| Formula | Symmetry | Theory | Remark | Result | expt. |
|---|---|---|---|---|---|
| Ni2PtAuBi6 | Pm | DFT-r2SCAN | - | density 12.13 g/cm3; mean NN distance 2.741 Å; unit-cell edge length a 7.654 Å; unit cell dimension b 4.083 Å; lattice constant c 7.796 Å; conventional unit cell angle β 97.89 ° | - |
| LuBi3O6 | P2/c | DFT-r2SCAN | - | density 8.81 g/cm3; decomposition energy ΔE<sub>d</sub> (compound minus competing phases) 30 meV/atom; cohesive energy (E<sub>coh</sub>) 4.72 eV per atom | - |
| Mg<sub>6</sub>CrO<sub>7</sub> | C2/m | DFT-r2SCAN | - | density 3.87 g/cm3; decomposition energy ΔE<sub>d</sub> (compound minus competing phases) 51 meV/atom; cohesive energy (E<sub>coh</sub>) 5.20 eV per atom | - |
| Ba<sub>4</sub>LaO<sub>5</sub> | R-3m | DFT-r2SCAN | - | density 6.31 g/cm3; decomposition energy ΔE<sub>d</sub> (compound minus competing phases) 33 meV/atom; cohesive energy (E<sub>coh</sub>) 5.46 eV per atom; total density of states (TDOS) at E<sub>F</sub> 0.21 per eV per atom | - |
| a-Se<sub>0.3</sub>Si<sub>0.27</sub>Ge<sub>0.25</sub>Te<sub>0.18</sub> | - | r2SCAN+rVV10 | a learned potential made the glass | density 4.204 g/cm3; Young's modulus 29.3 GPa; average atomic coordination 3.02; mean nearest-neighbour bond distance 2.456 Å; ΔE<sub>form</sub> -0.0851 eV per atom | - |
| amorphous Si95Mg5 oxynitride with 95% N | - | r2SCAN+rVV10 | a learned potential made the glass | density 2.976 g/cm3; Young's modulus 242.807 GPa; average cation CN 4.043; mean nearest-neighbour bond distance 1.758 Å; ΔE<sub>form</sub> -1.161 eV per atom | - |
| MgTlO<sub>6</sub>Cl | P312 | DFT-r2SCAN | - | density 6.108 g/cm3; mean NN distance 1.786 Å; unit-cell edge length a 4.957 Å; lattice constant c 4.601 Å; mean Cl-site bond distance (CN = 6) 1.684 Å | - |
| SrP2Se6 | P21 | DFT-r2SCAN | - | density 4.05 g/cm3; decomposition energy ΔE<sub>d</sub> (compound minus competing phases) 71 meV/atom; cohesive energy (E<sub>coh</sub>) 3.23 eV per atom | - |
| MoAl12 | Im-3 | r2SCAN+rVV10 | - | density 3.27 g/cm3; decomposition energy ΔE<sub>d</sub> (compound minus competing phases) 18 meV/atom; cohesive energy (E<sub>coh</sub>) 4.02 eV per atom; total density of states (TDOS) at E<sub>F</sub> 0.27 per eV per atom | density 3.28 g/cm³ (pycnometric) |
| Sr<sub>3</sub>AsN | Imma | r2SCAN+rVV10 | - | density 4.50 g/cm3 | - |
| amorphous hafnium zirconium lanthanum magnesium oxynitride (Hf<sub>0.38</sub>Zr<sub>0.29</sub>La<sub>0.21</sub>Mg<sub>0.12</sub>O<sub>0.888</sub>N<sub>0.592</sub>) | - | r2SCAN+rVV10 | a learned potential made the glass | density 7.08 g/cm3 | - |
| Sr3YO4 | C2/m | r2SCAN+rVV10 | - | density 5.44 g/cm3; decomposition energy ΔE<sub>d</sub> (compound minus competing phases) 84 meV/atom; cohesive energy (E<sub>coh</sub>) 5.75 eV per atom; total density of states (TDOS) at E<sub>F</sub> 0.19 per eV per atom | - |
| MgMnPd<sub>2</sub> | P4/mmm | DFT-r2SCAN | - | density 7.92 g/cm3 | - |
| a-Hf<sub>0.5</sub>Ti<sub>0.33</sub>W<sub>0.17</sub>O<sub>x</sub> | - | r2SCAN+rVV10 | a learned potential made the glass | density 7.01 g/cm3 | - |
| amorphous aluminum-nitrogen (50 at.% Al and 50 at.% N) | - | r2SCAN+rVV10 | a learned potential made the glass | density 3.12 g/cm3 | - |
| InSnBi | P63/mmc | r2SCAN+rVV10 | - | density 8.56 g/cm3; cohesive energy (E<sub>coh</sub>) 2.85 eV per atom; total density of states (TDOS) at E<sub>F</sub> 0.449 per eV per atom | - |
| Ca<sub>12</sub>V<sub>7</sub>WO<sub>32</sub> | P1 | DFT-r2SCAN | - | density 3.84 g/cm3; cohesive energy (E<sub>coh</sub>) 6.05 eV per atom | - |
| HfAu<sub>3</sub> | Pmmn | DFT-r2SCAN | - | density 17.78 g/cm3; decomposition energy ΔE<sub>d</sub> (compound minus competing phases) -11 meV/atom; cohesive energy (E<sub>coh</sub>) 4.66 eV per atom; total density of states (TDOS) at E<sub>F</sub> 0.41 per eV per atom | - |
| Rb<sub>2</sub>Bi<sub>3</sub> | Immm | r2SCAN+rVV10 | - | density 6.46 g/cm3; decomposition energy ΔE<sub>d</sub> (compound minus competing phases) 48 meV/atom; cohesive energy (E<sub>coh</sub>) 2.23 eV per atom; total density of states (TDOS) at E<sub>F</sub> 0.30 per eV per atom | - |
| CaPr<sub>2</sub>Si<sub>2</sub> | P4/mbm | DFT-r2SCAN | - | density 4.71 g/cm3; decomposition energy ΔE<sub>d</sub> (compound minus competing phases) -40 meV/atom; total density of states (TDOS) at E<sub>F</sub> 0.37 per eV per atom | - |
| amorphous zirconium hafnium oxynitride (Zr<sub>0.72</sub>Hf<sub>0.28</sub>O<sub>1.556</sub>N<sub>0.296</sub>) | - | r2SCAN+rVV10 | a learned potential made the glass | density 6.637 g/cm3; Young's modulus 145.894 GPa; average cation CN 6.278; mean nearest-neighbour bond distance 2.133 Å; ΔE<sub>form</sub> -3.324 eV per atom | - |
| amorphous silicon aluminum oxynitride (Si<sub>0.55</sub>Al<sub>0.45</sub>O<sub>1.06</sub>N<sub>0.476</sub>) | - | r2SCAN+rVV10 | a learned potential made the glass | density 2.92 g/cm3 | - |
| MoNi4P | P-62m | DFT-r2SCAN | - | density 8.76 g/cm3; decomposition energy ΔE<sub>d</sub> (compound minus competing phases) 110 meV/atom; cohesive energy (E<sub>coh</sub>) 4.81 eV per atom; total density of states (TDOS) at E<sub>F</sub> 0.87 per eV per atom | - |
| Mo<sub>2</sub>Ni<sub>3</sub>P | P4<sub>3</sub>32 | DFT-r2SCAN | - | density 9.36 g/cm3; decomposition energy ΔE<sub>d</sub> (compound minus competing phases) -15 meV/atom; cohesive energy (E<sub>coh</sub>) 5.10 eV per atom; total density of states (TDOS) at E<sub>F</sub> 0.84 per eV per atom | Mo2Ni3P (MgZn2 type, P63/mmc): density 9.15 g/cm³ (X-ray density, X-ray diffraction) |